First-principles data

Rb₄IBr₃ (#221) by PET-OMAD-S (machine-learned potential) -> conventional cell volume 339.4 Å³, number of formula units Z 1